Computed values

| crystal | space group | theory | result |
|---|---|---|---|
| orthorhombic HoNiGa | #62 | r2SCAN | EFG Vzz (Ni) 4.33 ×10²¹ V/m²; EFG asymmetry (Ni) 0.43; Ni quadrupolar coupling constant CQ (absolute value) 17.0 MHz; highest-frequency Ni NQR line 8.73 MHz; EFG Vzz (Ga) 5.78 ×10²¹ V/m²; EFG asymmetry (Ga) 0.06 |
| monoclinic Ca₈PdCu₂ | #8 | r2SCAN | EFG Vzz (Pd) 1.74 ×10²¹ V/m²; EFG asymmetry (Pd) 0.43; Pd quadrupolar coupling constant CQ (absolute value) 27.8 MHz; highest-frequency Pd NQR line 8.06 MHz; EFG Vzz (Cu) -3.36 ×10²¹ V/m²; EFG asymmetry (Cu) 0.61 |
| monoclinic TiTa₂Nb₃ | #12 | r2SCAN | EFG Vzz (Ti) 0.62 ×10²¹ V/m²; EFG asymmetry (Ti) 0.32; Ti quadrupolar coupling constant CQ (absolute value) 3.72 MHz; highest-frequency Ti NQR line 0.789 MHz |
| monoclinic TaMo₃ | #11 | r2SCAN | EFG Vzz (Ta) 0.88 ×10²¹ V/m²; EFG asymmetry (Ta) 0.96; Ta quadrupolar coupling constant CQ (absolute value) 67.7 MHz; highest-frequency Ta NQR line 13.1 MHz |
| monoclinic La₂MgRu₂ | #15 | r2SCAN | EFG Vzz (La) 19.0 ×10²¹ V/m²; EFG asymmetry (La) 0.17; La quadrupolar coupling constant CQ (absolute value) 94.6 MHz; highest-frequency La NQR line 20.2 MHz; EFG Vzz (Mg) -2.11 ×10²¹ V/m²; EFG asymmetry (Mg) 0.88 |
| monoclinic Fe₂Ni₅ | #15 | r2SCAN | EFG Vzz (Fe) 0.81 ×10²¹ V/m²; EFG asymmetry (Fe) 0.95 |
| tetragonal FePdAu | #107 | r2SCAN | EFG Vzz (Fe) 5.02 ×10²¹ V/m²; EFG asymmetry (Fe) 0.00; EFG Vzz (Pd) 3.67 ×10²¹ V/m²; EFG asymmetry (Pd) 0.00; Pd quadrupolar coupling constant CQ (absolute value) 58.6 MHz; highest-frequency Pd NQR line 17.6 MHz |
| Ba4Sr8Ca | R-3m | r2SCAN | EFG Vzz (Ca) 0.56 ×10²¹ V/m²; EFG asymmetry (Ca) 0.00; Ca quadrupolar coupling constant CQ (absolute value) 0.552 MHz; highest-frequency Ca NQR line 0.118 MHz |
| C18H17NO | P-1 | r²SCAN+rVV10 | EFG Vzz (O) -15.6 ×10²¹ V/m²; EFG asymmetry (O) 0.14; O quadrupolar coupling constant CQ (absolute value) 9.66 MHz; highest-frequency O NQR line 2.89 MHz; EFG Vzz (N) -8.87 ×10²¹ V/m²; EFG asymmetry (N) 0.12 |
| SrCaAsBr | R3m | r²SCAN+rVV10 | EFG Vzz (Br) -3.28 ×10²¹ V/m²; EFG asymmetry (Br) 0.00; Br quadrupolar coupling constant CQ (absolute value) 24.5 MHz; highest-frequency Br NQR line 12.3 MHz |
| hexagonal MoSe₂ | #187 | r²SCAN+rVV10 | EFG Vzz (Mo) -6.97 ×10²¹ V/m²; EFG asymmetry (Mo) 0.00; Mo quadrupolar coupling constant CQ (absolute value) 3.71 MHz; highest-frequency Mo NQR line 1.11 MHz; EFG Vzz (Se) -10.9 ×10²¹ V/m²; EFG asymmetry (Se) 0.00 |
| tetragonal Pd₉ZnBi₂ | #123 | r2SCAN | EFG Vzz (Zn) 0.69 ×10²¹ V/m²; EFG asymmetry (Zn) 0.00; Zn quadrupolar coupling constant CQ (absolute value) 2.05 MHz; highest-frequency Zn NQR line 0.615 MHz; EFG Vzz (Bi) 3.35 ×10²¹ V/m²; EFG asymmetry (Bi) 0.00 |